First-principles data

Task: estimate the HSE06 hybrid DFT result for lithium chromium uranium sulfide (Li₃CrU₂S₆) in No. 2.
Answer: calculated band gap 0.71 eV

Q: What does r2SCAN meta-GGA give for scandium silicide (Sc₅Si₆) in No. 65?
A: The ΔEf is -0.76 eV per atom.

Task: estimate the PBEsol+DMFT result for CdMn₃Se₂Te₂ in No. 160 (remark: not the ground state).
Answer: largest screened d-shell local moment in the paramagnetic phase 4.846 Bohr magnetons and largest instantaneous d-shell magnetic moment 4.862 Bohr magnetons

Task: estimate the r2SCAN meta-GGA result for ordered VGa₀.₂₅Al₀.₇₅ in No. 12.
Answer: bulk modulus B 113 GPa

Q: What does r2SCAN+rVV10 give for hexagonal Sb₂Te in No. 164?
A: The elastic tensor component C11 is 86.0 GPa, the elastic tensor component C12 is 25.4 GPa, the elastic tensor component C13 is 24.1 GPa, the elastic tensor component C33 is 34.8 GPa, the elastic tensor component C44 is 33.8 GPa and the elastic tensor component C14 is -18.6 GPa.

Task: estimate the r2SCAN meta-GGA result for actinium aluminum ruthenium oxide (AcAlRuO₆) in No. 163.
Answer: highest spin moment in any atom-centred sphere 1.01 Bohr magnetons

Task: estimate the r2SCAN meta-GGA result for ordered In₀.₅Ga₀.₅ in No. 63.
Answer: mean atomic volume 22.4 Å³ per atom

Task: estimate the r2SCAN+rVV10 result for Si₂PoSe₃ in No. 8.
Answer: ΔEf -0.30 eV per atom